Calculated properties

According to r2SCAN shifted to the HSE06 gap + SOC, Cs2HfAt6 (Fm-3m) has a direct absorption at 589 nm of 5.3 per μm and an efficiency of an ideal solar cell 0.5 μm thick by direct absorption of 23.7 %. According to r2SCAN shifted to the HSE06 gap, half-Heusler ZrPdPb has a direct absorption at 589 nm of 47 per μm and an efficiency of an ideal solar cell 0.5 μm thick by direct absorption of 7.4 %.